Computed values

| Formula | Space group | Functional | Result |
|---|---|---|---|
| β-SiC | - | PET-OMAD-S (machine-learned potential) | unit cell volume (Z = 4) 82.76 Å³ |
| PtIn2 | Fm-3m | optB88-vdW | volume of the unit cell 271.2 Å³; number of atoms in the cell 12 |
| TaZr3N4 | R-3m | DFT (PBE) | cell volume V (hexagonal axes, Z = 3) 282.2 Å³; volume per atom 11.76 Å³ |
| Gd6FeSb2 | P-62m | r2SCAN meta-GGA | unit cell volume (9 atoms) 253.2 Å³; volume per atom 28.13 Å³ |